Computed values

When VMoCl4F2 (C2/m) is calculated with r2SCAN+U, the unit cell volume is 345.1 Å³, the number of formula units Z is 2 and the volume per atom is 21.57 Å³. When Mg3ZnO4 (P4/nmm) is calculated with HSE06, the unit cell volume is 150.5 Å³ and the number of formula units Z is 2. When MgSiPBi (I212121) is calculated with r2SCAN, the cell volume (Z = 4) is 417.0 Å³. We ran PBEsol on Ta2ZrMoC4 (Pmmm) and found that its volume of the unit cell is 88.91 Å³, its number of atoms in the cell is 8 and its volume per atom is 11.11 Å³. When Gd2CuPo2O6(SO4)2 (P-1) is calculated with r2SCAN+U, the volume of the unit cell (21 atoms) is 286.9 Å³. When Sc5Bi4Te (Immm) is calculated with GAM, the volume of the conventional unit cell (20 atoms) is 558.2 Å³ and the volume per atom is 27.91 Å³. We ran r2SCAN+D4 on Li13I17 (C2) and found that its volume of the unit cell (Z = 2) is 1742 Å³. We ran PBEsol on TiMnV4Mo2 (Pmmn) and found that its unit-cell volume is 217.1 Å³ and its number of atoms in the cell is 16. When ordered V2Te0.5Se0.5 (Imma) is calculated with BEEF-vdW, the cell volume V (24 atoms) is 433.3 Å³. We ran PET-OMAD-S (machine-learned potential) on PtTi7 (Fm-3m) and found that its volume of the conventional unit cell is 514.1 Å³, its number of atoms in the cell is 32 and its volume per atom is 16.07 Å³. When Mg4NiRhFe2Sb4 (I222) is calculated with PBEsol, the unit cell volume (24 atoms) is 444.2 Å³. We ran r2SCAN+U on Sr4FeO5 (Immm) and found that its volume of the conventional unit cell is 319.2 Å³, its number of atoms in the cell is 20 and its volume per atom is 15.96 Å³.